r²SCAN gives NbCo2Pd (P4/mmm) an unscreened free-carrier plasma energy ħω_p of 3.53 eV, a smallest eigenvalue of the unscreened plasma frequency tensor of 3.35 eV, a lowest plasmon excitation energy of 9.34 eV, a solar-weighted absorptance of an optically thick sample of 36 %, a VLT (10 nm film) of 7 % and a width of the photon-energy range with hyperbolic dispersion of 0.00 eV.
r²SCAN gives CaMgCuGa (C2/m) a plasma energy of 4.34 eV, an RMS Fermi velocity of 6.52 ×10⁵ m/s, a resistivity–mean free path product (ρλ) of 18.0 ×10⁻¹⁶ Ω m², a min. plasma freq. of 3.80 eV, a Drude plasma energy (maximum over directions) of 4.79 eV and a resistivity × MFP along the best axis of 14.8 ×10⁻¹⁶ Ω m².
r²SCAN gives BaIr3Ga2 (P6/mmm) an ε_1 at 633 nm of -10 and an imaginary permittivity ε″ at 633 nm of 14.
r2SCAN+rVV10 and r2SCAN predicts that ZrTe5 (Cm) has a frequency of the strongest IR mode of 30 cm-1, an intensity of the strongest IR band of 469 km/mol, a sum of IR intensities of 1941 km/mol and a highest polar LO phonon frequency of 223 cm-1.
GGA-PBEsol predicts that MgTi2Ga (I-4m2) has a heat of formation of -0.10 eV/atom.
r²SCAN gives Ag3(O2)F2 (C2/m) a Pugh's ductility index (B/G) of 6.20, a longitudinal acoustic velocity of 3.39 km/s, a S-wave velocity V_S of 1.23 km/s, an average acoustic velocity of 1.40 km/s, a Θ_D of 175 K and a lower limit of lattice thermal conductivity of 0.57 W/mK.
r2SCAN shifted to the HSE06 gap predicts that Pm6TeO12 (R-3) has a refractive index perpendicular to the c axis at 589 nm of 1.99 and an index of refraction along c at a wavelength of 589 nm of 1.98.
r2SCAN+rVV10 with HSE06 band edges gives a dysprosium substitutional on mercury in Mg2HgTe3 (Cc) (remark: 4f levels left out) a (−/+) level relative to the valence band maximum of 1.64 eV and a (−/+) level's depth below the conduction band minimum of 0.44 eV.
r²SCAN predicts that ScCoGe2 (Pbam) has a Sc 3d contribution to N(E_F) in states per eV per Sc atom of 0.39, a Co 3d contribution to N(E_F) in states per eV per Co atom of 0.68, a Ge 4s contribution to N(E_F) in states per eV per Ge atom of 0.024 and a Ge 4p contribution to N(E_F) in states per eV per Ge atom of 0.16.
r²SCAN gives BaNiNpS3 (Cmcm) a Ni quadrupolar coupling magnitude of 7.66 MHz and a highest-frequency Ni NQR line of 3.94 MHz.
r²SCAN gives SrSc2Pd3 (P4/mmm) a shear modulus μ of 29.3 GPa, an elastic modulus of 78.6 GPa, a Poisson ratio (ν) of 0.34, a ρ_calc of 6.81 g cm⁻³, a hydrostatic bulk modulus of 81.6 GPa and a universal anisotropy index A^U of 0.16.
r²SCAN gives Sr3Cu2Zn9 (Immm) an ε_1 at 633 nm of -9.9 and an imaginary permittivity ε″ at 633 nm of 17.